Computed values

r2SCAN predicts that BaCuGe in P63/mmc has a mass per unit volume of 5.83 g/cm3, a signed distance to the hull of all other phases (positive above) of 70 meV atom⁻¹, a cohesive energy (E_coh) of 3.68 eV/atom and a D(E_F) of 0.69 per eV per atom.
r2SCAN gives Ba6Sn2Bi in P-62m a net spin moment of 0.10 μ_B/atom.
HSE06+D3 predicts that PtSbAs in P213 has a calculated VBM–CBM gap of 0.63 eV.
r2SCAN+rVV10 gives Mg(HF2)2 in P4/nbm an enthalpy of formation of -2.55 eV/atom.
WC gives YHg in Pm-3m a calculated VBM–CBM gap of 0.00 eV.
PBE+D3(BJ) predicts that α-quartz SiO2 in P3121 (+2% biaxial strain in the (0001) plane, other dimensions held) (remark: doubtful) has a hole effective mass (harmonic mean over directions) of 3.515 mₑ.
rev-vdW-DF2 gives YThTeBr5 in Pm an enthalpy of formation of -1.66 eV/atom.
HSE06 predicts that a 2D sheet of InOCl (indium oxychloride) (+2.4% biaxial strain in its plane) has a calculated VBM–CBM gap of 3.80 eV.
LDA predicts that HfTiNi2Sn2 in P-4m2 has a volume per atom of 17.2 Å^3/atom.
HSE06 predicts that Mg5Zn3Ta4O18 in P3 has a calculated VBM–CBM gap of 5.40 eV.
Measurements on Na4SiO4 (P-1) find a density of 2.5 g/cm³. r2SCAN gives Na4SiO4 (sodium orthosilicate) in P-1 a mass per unit volume of 2.69 g/cm3, a signed distance to the hull of all other phases (positive above) of -71 meV atom⁻¹ and a cohesive energy (E_coh) of 4.54 eV/atom.
PBE+U predicts that TlFeCrF6 in I-4m2 has a calculated minimum vertical gap between the valence and conduction bands of 2.20 eV.
r2SCAN gives Ba3TlH in Pm-3m a volume per atom of 35.4 Å^3/atom.
PBE predicts that UB6 in Pm-3m (compare: mixture) has an equilibrium volume V_0 (GGA-PBE) of 9.61 Å^3/atom, a PBE formation energy of -0.288 eV/atom and a largest atom-resolved magnetic moment from GGA-PBE of 2.20 Bohr magnetons.
HSE06 gives Rb2HgF4 in Amm2 a volume per atom of 19.6 Å^3/atom.
r2SCAN gives AlBN2 in P-4m2 a volume per atom of 8.1 Å^3/atom.
r2SCAN+rVV10 gives AlGeO3 in P-31m a mass per unit volume of 4.24 g/cm3, a signed distance to the hull of all other phases (positive above) of 34 meV atom⁻¹ and a cohesive energy (E_coh) of 5.78 eV/atom.
optB88-vdW predicts that In2AlAs2Sb in P3m1 (remark: doubtful: it includes the strain energy of another functional's geometry) has an enthalpy of formation of -0.23 eV/atom.
r2SCAN+D4 predicts that AgHg2Xe2I5 in P1 has an enthalpy of formation of -0.27 eV/atom.
r2SCAN predicts that Tl2Be3S4 in Ibam has a mass per unit volume of 5.37 g/cm3, a signed distance to the hull of all other phases (positive above) of 66 meV atom⁻¹ and a cohesive energy (E_coh) of 3.94 eV/atom.
r2SCAN+U predicts that BaMn5O6 in C2 has an enthalpy of formation of -2.06 eV/atom.
r2SCAN predicts that Y3Tc2Si3 in Cmcm has a Fermi velocity of 2.68 10⁵ m/s.
PBEsol gives TaCoNiAl in P4mm a N(E) within ~0.2 eV of E_F of 0.645 states/eV per atom, an average band velocity magnitude at E_F of 3.666 10⁵ m/s, a G_VRH of 96.47 GPa, a Young's modulus (Voigt–Reuss–Hill average) of 250.8 GPa, a C11 of 308.3 GPa and a C12 of 154.3 GPa.
optB88-vdW gives a 2D sheet of HfZrSe3Te in P21/m (1 layer) (remark: doubtful) a N(E) within ~0.2 eV of E_F of 0.108 states/eV per atom.